First-principles data

InZn2Sr3Ba3 [P-62m] by r²SCAN → unit-cell volume 369.7 Å³, number of formula units Z 1, volume per atom 41.08 Å³
HfO2 [Pa-3] by PET-OMAD-S (machine-learned potential) → unit-cell volume 135.0 Å³, number of formula units Z 4
NaInS2 [R-3m] by PET-OMat-S (machine-learned potential) → unit-cell volume (hexagonal axes) 259.3 Å³, number of atoms in the cell 12
CoTe [I-4m2] by SevenNet-0 (machine-learned potential) → unit-cell volume 90.87 Å³, number of formula units Z 2